Computed values

Ca2N (space group R-3m); r2SCAN+rVV10; E_f: -0.93 eV/atom
rhombohedral Li5NCl2 (space group R-3m, rhombohedral), 300 K; r²SCAN; phonon thermal conductivity along the a axis: 2.7 W/mK; b-direction phonon thermal conductivity kph: 2.7 W/mK; κph ∥ c: 1.8 W/mK
tetragonal ordered Mg0.5Zn0.5Au7 (space group P4/mmm, tetragonal); r²SCAN; DOS at the Fermi level: 0.29 per eV per atom
orthorhombic Li6InN3 (space group Pnma, orthorhombic); r²SCAN; volumetric mass density: 3.42 g/cm³; energy above the convex hull of competing phases: 6 meV atom⁻¹; cohesive energy (E_coh): 3.06 eV/atom